{"formula": "orthorhombic Sc3Cu9Ga2", "sg": "Immm, orthorhombic", "xc": "r²SCAN", "energy above hull [meV/atom]": 80, "cohesive energy [eV/atom]": 4.00, "states at Fermi level [per eV per atom]": 0.47, "unenhanced Sommerfeld coefficient [mJ/(mol K²)]": 15.5, "density [g/cm³]": 6.90}
{"formula": "orthorhombic Sc4Ga3Sn", "sg": "Imm2, orthorhombic", "xc": "r²SCAN", "energy above hull [meV/atom]": 28, "cohesive energy [eV/atom]": 4.15, "states at Fermi level [per eV per atom]": 0.76, "unenhanced Sommerfeld coefficient [mJ/(mol K²)]": 14.32, "density [g/cm³]": 5.04, "formation energy with spin-orbit coupling [eV/atom]": -0.669}
{"formula": "hexagonal Mg14ZnSb", "sg": "P-6m2, hexagonal", "xc": "r²SCAN", "energy above hull [meV/atom]": 68, "cohesive energy [eV/atom]": 1.78, "states at Fermi level [per eV per atom]": 0.34, "unenhanced Sommerfeld coefficient [mJ/(mol K²)]": 12.8, "density [g/cm³]": 2.50, "formation energy with spin-orbit coupling [eV/atom]": -0.028}
{"formula": "monoclinic Sr3Pd2Sb4", "sg": "C2/m, monoclinic", "xc": "r2SCAN+rVV10", "energy above hull [meV/atom]": 56, "cohesive energy [eV/atom]": 3.80, "states at Fermi level [per eV per atom]": 0.45, "unenhanced Sommerfeld coefficient [mJ/(mol K²)]": 9.54, "density [g/cm³]": 6.55, "formation energy with spin-orbit coupling [eV/atom]": -0.919}
{"formula": "cubic W3Ni2N", "sg": "P4_132, cubic", "xc": "r²SCAN", "energy above hull [meV/atom]": 0.0, "cohesive energy [eV/atom]": 6.52, "states at Fermi level [per eV per atom]": 0.39, "unenhanced Sommerfeld coefficient [mJ/(mol K²)]": 5.46, "density [g/cm³]": 15.6, "formation energy with spin-orbit coupling [eV/atom]": -0.172}
{"formula": "monoclinic AuGe2Te2", "sg": "C2/c, monoclinic", "xc": "r2SCAN+rVV10", "energy above hull [meV/atom]": 111, "cohesive energy [eV/atom]": 3.34, "states at Fermi level [per eV per atom]": 0.30, "unenhanced Sommerfeld coefficient [mJ/(mol K²)]": 3.55, "density [g/cm³]": 7.73, "formation energy with spin-orbit coupling [eV/atom]": 0.044}
{"formula": "orthorhombic BaLaZn4", "sg": "Imm2, orthorhombic", "xc": "r²SCAN", "energy above hull [meV/atom]": 50, "cohesive energy [eV/atom]": 2.25, "states at Fermi level [per eV per atom]": 0.73, "unenhanced Sommerfeld coefficient [mJ/(mol K²)]": 10.26, "density [g/cm³]": 6.14}
{"formula": "tetragonal SrAu3Al4", "sg": "P4/mmm, tetragonal", "xc": "r²SCAN", "energy above hull [meV/atom]": 0.0, "cohesive energy [eV/atom]": 3.92, "states at Fermi level [per eV per atom]": 0.37, "unenhanced Sommerfeld coefficient [mJ/(mol K²)]": 6.96, "density [g/cm³]": 8.10, "formation energy with spin-orbit coupling [eV/atom]": -0.657}